Computed values

With PET-MAD-S 1.6 (machine-learned potential), we obtain for La2Pt4Zn3Ag (C222) a unit cell volume (20 atoms) of 394.9 Å³.
With PBE, we obtain for LaPt4Si2 (No. 136) a unit cell volume of 242.8 Å³, a number of atoms in the cell of 14 and a volume per atom of 17.34 Å³.
Calculations on La3P2S (C2/m) with BEEF-vdW yield a unit cell volume of 326.1 Å³ and a number of formula units Z of 2.
Calculations on Cd4SeTe3 (No. 38) with PBEsol yield a unit cell volume of 522.8 Å³, a number of atoms in the cell of 16 and a volume per atom of 32.67 Å³.